Computed values

compound; symmetry; system; functional; remark; result
TiMoCu2; P-6m2; -; WC; doubtful; Fermi-surface average of v_F 2.947 10⁵ m/s
Heusler SnFe2Ti; -; -; DFT (LDA); -; Fermi-surface average of v_F 1.940 10⁵ m/s
InAlNSb; R3m; -; DFT-PBE; doubtful; Fermi-surface average of v_F 4.293 10⁵ m/s
cubic PtZn; Pm-3m, cubic; -; DFT-PBE; doubtful; Fermi-surface average of v_F 6.172 10⁵ m/s
AuCu3-type Pt3Lu; -; -; optB86b-vdW; doubtful; Fermi-surface average of v_F 3.894 10⁵ m/s
L11 CuPt; -; -; DFT (LDA); -; "Fermi-surface average of v_F 7.938 10⁵ m/s; structural energy difference relative to the Amm2 form -270.4 meV atom⁻¹"
B2 MoW; -; -; DFT-r2SCAN; doubtful; Fermi-surface average of v_F 6.005 10⁵ m/s
trigonal InSbNAs; P3m1, trigonal; on the lattice of InGaNAs; DFT (LDA); doubtful; Fermi-surface average of v_F 6.072 10⁵ m/s
hcp tin; P6_3/mmc, hexagonal; -; revPBE; doubtful; Fermi-surface average of v_F 12.53 10⁵ m/s
Pd2CuIn; P-6m2; on the lattice of Ag2CuIn; DFT-PBE; -; Fermi-surface average of v_F 5.583 10⁵ m/s
L12 Ni3Ge; Pm-3m; +0.8% uniaxial strain along [111]; DFT-PBE; -; "Fermi-surface average of v_F 1.577 10⁵ m/s; E_strained − E_unstrained 0.556 meV atom⁻¹; σ_uniaxial (tensile > 0) 2.069 GPa"
cubic AlTa; Pm-3m, cubic; -; DFT-PBE; doubtful; Fermi-surface average of v_F 4.059 10⁵ m/s
ε-titanium hydride; -; -; WC; doubtful; Fermi-surface average of v_F 2.417 10⁵ m/s
tetragonal CuAgRuTi; I-4m2, tetragonal; -; RPBE; -; Fermi-surface average of v_F 2.925 10⁵ m/s
B2 RuZr; -; -; DFT-r2SCAN; doubtful; Fermi-surface average of v_F 6.779 10⁵ m/s
hexagonal Al2CuPt; P-6m2, hexagonal; -; DFT-r2SCAN; doubtful; Fermi-surface average of v_F 6.996 10⁵ m/s